Computed values

compound	space group	functional	ρ_ph(300 K) along the best-conducting direction (r2SCAN, SOC-corrected where applicable) [uOhm cm]
ScIn2Se4	R-3m	r2SCAN meta-GGA	289.63
tetragonal Ag₂Sc	I4/mmm	r2SCAN meta-GGA	8.95
cubic Al₂Pd	Fm3̄m	r2SCAN meta-GGA	6.37